Calculated properties

- orthorhombic Ag2ScAsSe4 (#74): N12 unit cell volume (32 atoms) 671.1 Å³
- BaRh2 (Fd-3m): r2SCAN meta-GGA cell volume V (24 atoms) 485.3 Å³
- cubic Ba4Pt (#221): SG4 volume of the conventional unit cell 244.0 Å³, number of formula units Z 1
- triclinic Pb2ReF8 (#2): r2SCAN+rVV10 cell volume V (11 atoms) 154.8 Å³
- diamond-cubic germanium: DFT-LDA conventional cell volume 177.7 Å³, number of atoms in the cell 8
- tetragonal La2CuAl7 (#99): DFT-LDA cell volume V (Z = 1) 194.6 Å³
- Mg5Au3 (Cmmm): r2SCAN meta-GGA unit-cell volume (Z = 2) 292.6 Å³, volume per atom 18.29 Å³
- rhombohedral SnZnSSe (#160): PET-MAD-S 1.6 (machine-learned potential) volume of the conventional unit cell (hexagonal axes, 12 atoms) 331.6 Å³
- rhombohedral Pd2NiSn4 (#166): SevenNet-l3i5 (machine-learned potential) cell volume (hexagonal axes) 435.7 Å³, number of formula units Z 3
- trigonal SnSi3 (#156): PET-OMAD-S (machine-learned potential) volume of the unit cell 92.98 Å³, number of formula units Z 1
- trigonal Cr4Mg2CAs (#164): HISS (remark: doubtful) cell volume V (Z = 1) 137.9 Å³
- hexagonal ordered Si0.5Sn0.5 (#187): r2SCAN meta-GGA unit cell volume 108.4 Å³, number of atoms in the cell 4, volume per atom 27.11 Å³